When AgMo(SO4)2 (space group C2/m) is calculated with r²SCAN+U, the field gradient Vzz (S) is -2.91 ×10²¹ V/m², the field gradient's asymmetry (S) is 0.26, the quadrupole coupling size (S) is 4.88 MHz and the highest NQR line (S) is 2.47 MHz.

We ran r²SCAN+U+rVV10 on NiRe2O8 (space group C2/m) and found that its field gradient Vzz (Ni) is -0.89 ×10²¹ V/m², its field gradient's asymmetry (Ni) is 0.16, its quadrupole coupling size (Ni) is 3.49 MHz, its highest NQR line (Ni) is 1.75 MHz, its field gradient Vzz (Re) is 7.88 ×10²¹ V/m² and its field gradient's asymmetry (Re) is 0.99.